YAsOSe2 (P4/nmm) by r2SCAN+rVV10 shifted to the HSE06 gap → ideal solar cell efficiency η (thickness L = 0.5 μm, direct absorption) 4.0 %